{"formula": "Al2PtBa2", "sg": "R-3m", "xc": "PBEsol", "cell volume V (hexagonal axes) [Å³]": 482.6, "number of formula units Z": 3, "volume per atom [Å³]": 32.17}
{"formula": "TaNaO2", "sg": "P-6m2", "xc": "r2SCAN", "cell volume V [Å³]": 43.56, "number of formula units Z": 1}
{"formula": "CsNaSn", "sg": "P-3m1", "xc": "rev-vdW-DF2", "cell volume V (Z = 2) [Å³]": 304.3, "volume per atom [Å³]": 50.71}
{"formula": "alpha-Ti", "sg": "P63/mmc", "xc": "PET-OMAD-S (machine-learned potential)", "cell volume V (2 atoms) [Å³]": 33.42}